Computed values

With hybrid DFT (HSE06), we obtain for intermetallic NiCu<sub>5</sub> (space group C2/m) a theoretical band gap of 0.00 eV.
With GW (G0W0 from r²SCAN), we obtain for magnesium nickel oxide (Mg<sub>2</sub>NiO<sub>3</sub>) (space group C2/m) a theoretical band gap of 5.45 eV.